(001) tetragonal SrPtGe3 surface (#107), Sr-terminated, with Ge beneath; DFT (r2SCAN); work function 2.31 eV
BaAuO2 (P63/mmc), (11-20) surface, 4.2 Å film; DFT-PBEsol; work function 4.82 eV